Simulation summary

r2SCAN gives TaGe (space group P2$_1$3) a C$_V$ at 50 K of 13.8 J/(mol K), a C$_V$ at 100 K of 32.2 J/(mol K), a C$_V$ at 200 K of 44.0 J/(mol K), a C$_V$ at 298 K of 47.2 J/(mol K), a C$_V$ at 600 K of 49.2 J/(mol K) and a C$_V$ at 1000 K of 49.6 J/(mol K). r2SCAN predicts that BaPd (space group Cmcm) has a C$_V$ at 50 K of 34.6 J/(mol K), a C$_V$ at 100 K of 45.2 J/(mol K), a C$_V$ at 200 K of 48.6 J/(mol K), a C$_V$ at 298 K of 49.4 J/(mol K), a C$_V$ at 600 K of 49.8 J/(mol K) and a C$_V$ at 1000 K of 49.8 J/(mol K). r2SCAN+U gives CaFeTi(PO$_4$)$_3$ (space group R3c) a C$_V$ at 50 K of 43 J/(mol K), a C$_V$ at 100 K of 119 J/(mol K), a C$_V$ at 200 K of 229 J/(mol K), a C$_V$ at 298 K of 295 J/(mol K), a C$_V$ at 600 K of 389 J/(mol K) and a C$_V$ at 1000 K of 425 J/(mol K). r2SCAN predicts that D022 TaNi3 (space group I4/mmm) has a C$_V$ at 50 K of 18.4 J/(mol K), a C$_V$ at 100 K of 56.8 J/(mol K), a C$_V$ at 200 K of 85.2 J/(mol K), a C$_V$ at 298 K of 92.8 J/(mol K), a C$_V$ at 600 K of 98.0 J/(mol K) and a C$_V$ at 1000 K of 99.2 J/(mol K). r2SCAN gives Ca$_5$V$_3$O$_{13}$ (space group P6$_3$/m) a C$_V$ at 50 K of 69 J/(mol K), a C$_V$ at 100 K of 187 J/(mol K), a C$_V$ at 200 K of 330 J/(mol K), a C$_V$ at 298 K of 399 J/(mol K), a C$_V$ at 600 K of 481 J/(mol K) and a C$_V$ at 1000 K of 506 J/(mol K). r2SCAN predicts that RbNbO3 (space group P4mm) has a C$_V$ at 50 K of 25.5 J/(mol K), a C$_V$ at 100 K of 52.5 J/(mol K), a C$_V$ at 200 K of 84.0 J/(mol K), a C$_V$ at 298 K of 100.0 J/(mol K), a C$_V$ at 600 K of 116.5 J/(mol K) and a C$_V$ at 1000 K of 121.5 J/(mol K). r2SCAN gives AgCu$_4$F$_7$ (space group Imm2) a C$_V$ at 50 K of 82 J/(mol K), a C$_V$ at 100 K of 160 J/(mol K), a C$_V$ at 200 K of 234 J/(mol K), a C$_V$ at 298 K of 264 J/(mol K), a C$_V$ at 600 K of 289 J/(mol K) and a C$_V$ at 1000 K of 295 J/(mol K). r2SCAN predicts that Ca$_2$Mg(BO$_3$)$_2$ (space group C2/m) has a C$_V$ at 50 K of 20 J/(mol K), a C$_V$ at 100 K of 72 J/(mol K), a C$_V$ at 200 K of 143 J/(mol K), a C$_V$ at 298 K of 182 J/(mol K), a C$_V$ at 600 K of 236 J/(mol K) and a C$_V$ at 1000 K of 258 J/(mol K). r2SCAN predicts that Ni20Ga3B6 (space group Fm-3m) has a C$_V$ at 50 K of 93 J/(mol K), a C$_V$ at 100 K of 302 J/(mol K), a C$_V$ at 200 K of 525 J/(mol K), a C$_V$ at 298 K of 615 J/(mol K), a C$_V$ at 600 K of 693 J/(mol K) and a C$_V$ at 1000 K of 710 J/(mol K). r2SCAN predicts that Li$_2$BeH$_4$ (lithium tetrahydridoberyllate) (space group P2$_1$/c) has a C$_V$ at 50 K of 7.7 J/(mol K), a C$_V$ at 100 K of 27.3 J/(mol K), a C$_V$ at 200 K of 61.6 J/(mol K), a C$_V$ at 298 K of 84.7 J/(mol K), a C$_V$ at 600 K of 128.1 J/(mol K) and a C$_V$ at 1000 K of 152.6 J/(mol K). r2SCAN+U predicts that Ba$_2$YFe$_3$O$_8$ (space group P4/mmm) has a C$_V$ at 50 K of 45 J/(mol K), a C$_V$ at 100 K of 129 J/(mol K), a C$_V$ at 200 K of 238 J/(mol K), a C$_V$ at 298 K of 287 J/(mol K), a C$_V$ at 600 K of 330 J/(mol K) and a C$_V$ at 1000 K of 343 J/(mol K). r2SCAN+rVV10 predicts that In2TeSe (space group P-6m2) has a C$_V$ at 50 K of 46.8 J/(mol K), a C$_V$ at 100 K of 76.8 J/(mol K), a C$_V$ at 200 K of 92.8 J/(mol K), a C$_V$ at 298 K of 96.4 J/(mol K), a C$_V$ at 600 K of 98.8 J/(mol K) and a C$_V$ at 1000 K of 99.6 J/(mol K). r2SCAN+U gives Na$_2$Ni$_3$(PO$_4$)$_2$(OH)$_2$ (space group C2/m) a C$_V$ at 50 K of 49 J/(mol K), a C$_V$ at 100 K of 133 J/(mol K), a C$_V$ at 200 K of 243 J/(mol K), a C$_V$ at 298 K of 312 J/(mol K), a C$_V$ at 600 K of 403 J/(mol K) and a C$_V$ at 1000 K of 437 J/(mol K). r2SCAN predicts that Pd$_2$B (space group Pnnm) has a C$_V$ at 50 K of 19.2 J/(mol K), a C$_V$ at 100 K of 38.1 J/(mol K), a C$_V$ at 200 K of 54.6 J/(mol K), a C$_V$ at 298 K of 63.0 J/(mol K), a C$_V$ at 600 K of 71.4 J/(mol K) and a C$_V$ at 1000 K of 73.5 J/(mol K). r2SCAN predicts that SrCuScS3 (space group Cmcm) has a C$_V$ at 50 K of 35.4 J/(mol K), a C$_V$ at 100 K of 84.0 J/(mol K), a C$_V$ at 200 K of 125.4 J/(mol K), a C$_V$ at 298 K of 138.0 J/(mol K), a C$_V$ at 600 K of 146.4 J/(mol K) and a C$_V$ at 1000 K of 148.8 J/(mol K). r2SCAN predicts that Cd2OSe (space group Cmc21) has a C$_V$ at 50 K of 39.2 J/(mol K), a C$_V$ at 100 K of 64.0 J/(mol K), a C$_V$ at 200 K of 84.0 J/(mol K), a C$_V$ at 298 K of 91.6 J/(mol K), a C$_V$ at 600 K of 97.6 J/(mol K) and a C$_V$ at 1000 K of 98.8 J/(mol K).